Simulation summary

GW (G0W0 from PBEsol) gives HfTiO4 (space group Pc) a calculated smallest direct gap of 4.770 eV. PET-OMAD-S (machine-learned potential) predicts that Al2HgTe4 (space group No. 82) has an elastic constant C44 of 25.92 GPa, a Poisson's ratio (Hill average) of 0.247, a longitudinal speed of sound in a polycrystal of 3.014 km/s, a transverse speed of sound in a polycrystal of 1.748 km/s and an elastic Debye temperature of 182.7 K. r2SCAN predicts that AlGaPt (space group No. 62) has a volume of 15.7 Å³/atom. r2SCAN gives ScNb3O6 (space group Cm) a volume of 12.3 Å³/atom. Boltzmann transport with scattering in proportion to the density of states (r2SCAN's bands fitted to HSE06's, with spin-orbit coupling) gives Cs3Nb2Cl15 (space group P321) (temperature: 300, bands: hse06, doping: 19) a Seebeck coefficient with 10¹⁹ electrons per cm³ at 300 K, with scattering in proportion to the density of states of -576 μV/K and a Seebeck coefficient with 10¹⁹ holes per cm³ at 300 K, with scattering in proportion to the density of states of 407 μV/K. r2SCAN+rVV10 predicts that cubic rubidium sulphide (under an applied pressure of 2 GPa) has a mean electron mass of 0.35 m_e. r2SCAN gives LuRh3In2 (space group P6/mmm) a volume of 19.1 Å³/atom. PBE+D3(BJ) gives NbMoS4 (space group P-6m2) a lowest optical phonon at the zone centre (negative if imaginary) of 29.74 cm⁻¹. r2SCAN predicts that K2Li3InO4 (space group P-1) (temperature: 300) has a lattice thermal conductivity in its best direction at 300 K by the Boltzmann equation in r2SCAN of 1.98 W/(m K), a mean lattice thermal conductivity with one isotope of each element at 300 K by the Boltzmann equation in r2SCAN of 1.63 W/(m K), a share of the heat-carrying phonons' scattering that is by four-phonon collisions at 300 K by the Boltzmann equation in r2SCAN of 19 % and a free path beyond which half of the heat is carried at 300 K by the Boltzmann equation in r2SCAN of 13.8 nm. r2SCAN, of the electrons alone, at long wavelengths predicts that CdCs2Ge4 (space group No. 44) has a birefringence of 0.948 and a refractive index of 2.484. PBEsol predicts that Cu3Au-type Cu3Pt (+2.4% [001] uniaxial strain) has a lowest optical phonon at the zone centre (negative if imaginary) of 136.4 cm⁻¹, a resistivity from phonons at 300 K (in the basal plane) of 3.561 μΩ cm, a resistivity from phonons at 300 K (along c) of 3.728 μΩ cm, an electron-phonon coupling constant λ of 0.170 and an electrons' mean free path at 300 K of 27.71 nm. Experiment gives unstrained Cu3Pt (ordered L1_2, Pm-3m) a resistivity of 2.7 μΩ cm (298 K, phonon part only, residual resistivity subtracted). r2SCAN predicts that AsIMg2 (space group No. 186) has an energy of formation of -0.93 eV/atom. PBEsol predicts that CsSn (space group Cmcm) has an energy of formation of -0.23 eV/atom. PET-OMAD-S (machine-learned potential) gives GeSi (space group No. 119) (-0.8% (001) biaxial strain) an energy relative to the unstrained cell of 1.076 meV/atom and a mean in-plane stress, positive in tension of -1.026 GPa. r2SCAN, of the electrons alone, at long wavelengths gives ErF6NaRb2 (space group No. 225) a refractive index of 1.435 and a birefringence of 0.000. HSE06@PBE predicts that the neutral oxygen vacancy (V_O) in tetragonal rutile stannic oxide (24-atom supercell) has a calculated widest gap near the Fermi level of 1.779 eV and a calculated gap between filled and empty levels of 1.779 eV. In the lab, undoped SnO2 (rutile, P42/mnm) shows a band gap of 3.5 eV. r2SCAN gives yttrium orthoaluminate perovskite a density of 5.35 g/cm³, an energy above competing phases of -2 meV/atom and a cohesive energy of 6.89 eV/atom. Measurements on it find a density of 5.35 g/cm³ (orthorhombic, single crystal, undoped). PBE+U gives zinc germanium nitride (ZnGeN2) (space group No. 166) (under biaxial strain of +1% in the (0001) plane, other dimensions fixed) an energy relative to the unstrained cell of 3.059 meV/atom and a mean in-plane stress, positive in tension of 5.143 GPa. PBE predicts that O5Ti4 (space group No. 87) has a density of 4.91 g/cm³, an energy above competing phases of 42 meV/atom, a cohesive energy of 6.78 eV/atom and a states at Fermi level of 0.42 per eV per atom. a learned potential, quasi-harmonic to first order, on a structure that the potential relaxed and DFT didn't predicts that CaSrTl6 (space group No. 123) has a mean linear thermal expansion at 300 K by a learned potential of 29.5 10⁻⁶/K, a mean Grüneisen parameter at 300 K by a learned potential of 2.43, a thermal pressure coefficient at 300 K by a learned potential of 3.58 MPa/K, a thermal expansion along a at 300 K by a learned potential of 25.9 10⁻⁶/K, a thermal expansion along b at 300 K by a learned potential of 25.9 10⁻⁶/K and a thermal expansion along c at 300 K by a learned potential of 36.8 10⁻⁶/K. r2SCAN+rVV10 predicts that I2InLiTe (space group No. 59) has a density of 5.14 g/cm³ and a cohesive energy of 2.72 eV/atom. r2SCAN+U predicts that CaCo2O4 (space group No. 63) has a density of 5.06 g/cm³ and an energy above competing phases of 106 meV/atom. r2SCAN gives NiPd2Tl3Y3 (space group No. 189) an energy of formation of -0.62 eV/atom. r2SCAN gives the (012) surface of ZrVP (space group Pnma) a work function of 3.50 eV.